First-principles data

Task: estimate the DFT (PBEsol) result for SnScLa (I4/mmm).
Answer: cell volume V (Z = 4) 340.8 Å³

Task: estimate the DFT (r2SCAN) result for Ti4Ru2NiAl9 (P4mm).
Answer: volume of the unit cell (Z = 1) 235.9 Å³ and volume per atom 14.75 Å³

Q: What does DFT (r2SCAN) give for La6Mg23Se (Fm-3m)?
A: The conventional cell volume is 3134 Å³ and the number of atoms in the cell is 120.

Q: What does r²SCAN+rVV10 give for VCs3F6 (I4/m)?
A: The volume of the conventional unit cell (20 atoms) is 408.8 Å³.

Q: What does r²SCAN+U give for Ni2O3 (R-3c)?
A: The unit cell volume (hexagonal axes) is 273.6 Å³ and the number of formula units Z is 6.

Q: What does r²SCANh give for Cu2BeGeTe4 (I-4)?
A: The cell volume V (16 atoms) is 408.3 Å³.

Task: estimate the r²SCAN+U result for cobalt fluoride (CoF2) (Pbcn).
Answer: unit cell volume 138.6 Å³ and number of atoms in the cell 12

Task: estimate the DFT (PBEsol) result for Hg3Zn5S8 (P3m1).
Answer: conventional cell volume 341.7 Å³ and number of formula units Z 1

Task: estimate the DFT (r2SCAN) result for In2Al5P3As4 (R3m).
Answer: unit cell volume (hexagonal axes, Z = 3) 980.0 Å³

Task: estimate the DFT (r2SCAN) result for Ir2NiFe (C2/m).
Answer: unit-cell volume (8 atoms) 104.0 Å³

Q: What does PBEsol+D3(BJ) give for zinc-blende beryllium sulphide (F-43m)?
A: The unit cell volume is 111.3 Å³ and the number of atoms in the cell is 8.

Task: estimate the Stillinger-Weber (force field) result for Hg3S2Se (I-4m2).
Answer: volume of the conventional unit cell (12 atoms) 313.0 Å³

Q: What does rVV10 give for ureyite (CrNaSi2O6)?
A: The unit cell volume (40 atoms) is 431.2 Å³.

Task: estimate the WC result for AlGaRb2O4 (I-4).
Answer: volume of the unit cell 251.6 Å³ and number of formula units Z 2

Task: estimate the PET-MAD-S 1.6 (machine-learned potential) result for diamond cubic Si (Fd-3m).
Answer: conventional cell volume 161.3 Å³, number of atoms in the cell 8 and volume per atom 20.17 Å³

Q: What does PET-OMat-S (machine-learned potential) give for AgPtAu6 (I4/mmm)?
A: The cell volume V is 281.1 Å³, the number of formula units Z is 2 and the volume per atom is 17.57 Å³.

Task: estimate the DFT (PBEsol) result for Rb2AuF5 (P4/mmm).
Answer: conventional cell volume 164.6 Å³, number of atoms in the cell 8 and volume per atom 20.58 Å³

Task: estimate the DFT (PBE) result for CsCl-type AuMg.
Answer: cell volume V 36.12 Å³ and number of formula units Z 1

Q: What does DFT (r2SCAN) give for aluminum tetraoxycarbide (Al4CO4) (Cmc21)?
A: The unit-cell volume (36 atoms) is 445.7 Å³ and the volume per atom is 12.38 Å³.

Task: estimate the DFT (PBE) result for RuNa4O4 (I4/m).
Answer: cell volume V (18 atoms) 247.1 Å³

Q: What does rVV10 give for BiSnAu (I4mm)?
A: The cell volume (6 atoms) is 159.5 Å³.

Q: What does DFT (r2SCAN) give for Cu4AuEr (F-43m)?
A: The volume of the unit cell is 349.9 Å³, the number of formula units Z is 4 and the volume per atom is 14.58 Å³.

Task: estimate the DFT (PBEsol) result for ordered KGe0.5Sn0.5Bi (P3m1).
Answer: cell volume 213.4 Å³, number of atoms in the cell 6 and volume per atom 35.56 Å³

Task: estimate the r²SCAN+rVV10 result for Rb3Sn2I9 (P3m1).
Answer: cell volume V (14 atoms) 603.4 Å³

Q: What does SCAN+rVV10 give for TaCa2O4 (I4/mmm)?
A: The conventional cell volume is 187.0 Å³ and the number of atoms in the cell is 14.

Q: What does PET-MAD-S 1.6 (machine-learned potential) give for PtPdSi2 (Pmn21)?
A: The volume of the conventional unit cell (8 atoms) is 119.3 Å³.

Task: estimate the MACE-MPA-0 (machine-learned potential) result for cesium calcium iodide (CsCaI3) (Cmcm).
Answer: unit cell volume 921.1 Å³ and number of formula units Z 4

Task: estimate the hybrid DFT (HSE06) result for Au2InAg (Pmm2).
Answer: volume of the conventional unit cell (Z = 1) 75.84 Å³

Q: What does PET-OMAD-S (machine-learned potential) give for Sn2SrBr5Cl (Cm)?
A: The cell volume (18 atoms) is 584.1 Å³.

Task: estimate the DFT (r2SCAN) result for Nb4Ag3O12 (P-1).
Answer: volume of the conventional unit cell 250.0 Å³ and number of atoms in the cell 19

Task: estimate the B3LYP+SOC result for Ge7S5Se2 (R-3m).
Answer: unit cell volume (hexagonal axes, Z = 3) 923.1 Å³ and volume per atom 21.98 Å³

Task: estimate the DFT (r2SCAN) result for ordered Ba0.5Sr0.5NiO2 (I4/mmm).
Answer: unit cell volume (16 atoms) 222.6 Å³